Calculated properties

Compound & Space group & Functional & Conventional cell volume (hexagonal axes, Z = 6) [Å³] \\
\hline
NiPd & R-3m, no. 166 & SevenNet-0 (machine-learned potential) & 159.8 \\